Computed values

Task: estimate the PET-OMat-S (machine-learned potential) result for Ag₃Al₅ [Amm2].
Answer: unit cell volume 270.2 Å³ and number of atoms in the cell 16

Q: What does HSE06 give for Nb₃B₄ [Immm]?
A: The cell volume V is 144.5 Å³ and the number of atoms in the cell is 14.

Q: What does PW91 give for Pt₂GeSi [Pmn2₁]?
A: The unit cell volume is 130.8 Å³, the number of atoms in the cell is 8 and the volume per atom is 16.35 Å³.

Q: What does r2SCAN give for Fe₅Pt₆Zn [C2/m]?
A: The unit cell volume is 335.8 Å³ and the number of formula units Z is 2.

Task: estimate the MACE-MPA-0 (machine-learned potential) result for Pd₄Sn [P2/m].
Answer: volume of the conventional unit cell 89.71 Å³ and number of formula units Z 1

Task: estimate the r2SCAN result for Ca₃Ir(CN)₃ [P6₃/m].
Answer: unit cell volume (20 atoms) 321.8 Å³

Q: What does PBEsol give for SnSiGeO₆ [P1]?
A: The unit cell volume is 129.6 Å³, the number of atoms in the cell is 9 and the volume per atom is 14.40 Å³.

Q: What does PBEsol give for Fe3AlGe2 [P4/mmm]?
A: The cell volume (6 atoms) is 69.67 Å³.

Task: estimate the SG4 result for Y₂Au₆Al [C2/m].
Answer: cell volume V (18 atoms) 350.2 Å³

Task: estimate the PBE+D3(BJ) result for AlBN₂ [P6̄m2].
Answer: unit cell volume (Z = 1) 44.42 Å³

Task: estimate the LDA result for Cs2TiF2I4 [C2/m].
Answer: unit cell volume 610.2 Å³ and number of atoms in the cell 18

Q: What does PBEsol give for Ru2BiPb3 [C2/m]?
A: The cell volume V (24 atoms) is 585.2 Å³.

Q: What does r2SCAN give for spinel magnesium gallium oxide?
A: The cell volume V (Z = 8) is 580.0 Å³ and the volume per atom is 10.36 Å³.

Q: What does r2SCAN+rVV10 give for GeSb2Po2Te2 [R-3m]?
A: The unit cell volume (hexagonal axes) is 668.4 Å³, the number of formula units Z is 3 and the volume per atom is 31.83 Å³.

Q: What does r2SCAN+rVV10 give for LiSrBeSi [Cmcm]?
A: The unit-cell volume (16 atoms) is 334.2 Å³.

Q: What does r2SCAN give for NaSb(PO4)2 [C2/m]?
A: The unit-cell volume (24 atoms) is 308.2 Å³.

Task: estimate the vdW-DF-C09 result for C22H14 [P-1] (remark: doubtful: it relaxed to a cell whose proportions differ from the given one's by over 8%).
Answer: volume of the unit cell 618.3 Å³, number of formula units Z 2 and volume per atom 8.588 Å³

Q: What does r2SCAN+rVV10 give for antiperovskite Rb3AuO [Pm-3m]?
A: The unit cell volume is 161.9 Å³ and the number of formula units Z is 1.

Task: estimate the SevenNet-0 (machine-learned potential) result for Ba₄Rh₂AuZn [P6̄m2].
Answer: unit-cell volume (8 atoms) 316.6 Å³ and volume per atom 39.57 Å³

Q: What does LDA give for Hf2Sn2PtSe10 [P3m1]?
A: The cell volume V (Z = 1) is 347.0 Å³.

Task: estimate the r2SCAN+D3(BJ)-ATM result for V6WPd [I4/mmm].
Answer: unit cell volume 216.6 Å³ and number of atoms in the cell 16

Task: estimate the r2SCAN result for Cd₃Hg₂S₃Te₂ [I4̄m2].
Answer: volume of the unit cell 586.4 Å³ and number of atoms in the cell 20

Q: What does PBEsol give for ZrPb₃ [I4/mmm]?
A: The volume of the unit cell (Z = 2) is 208.5 Å³ and the volume per atom is 26.07 Å³.

Q: What does r2SCANh give for nickel gallium oxide [P4₁22]?
A: The volume of the conventional unit cell is 279.4 Å³ and the number of formula units Z is 4.